Computed values

Calculations on tetragonal Y2MgRh3Ge4 [#115] with r2SCAN yield a width of hyperbolic range of 0.00 eV and a mean interband ε2 from 800 to 2500 nm of 35.
Calculations on a substitutional Ti impurity at the Al site next to a substitutional Si impurity at the Al site (TiAl–SiAl) in α-Al2O3 [#167] with HSE06 (remark: some electrons of Si_Al(-2) may be the host's own) yield a binding energy (positive if they attract) (Si_Al(-2) + Ti_Al(-1) → Si_Al–Ti_Al(-3)) of -0.08 eV.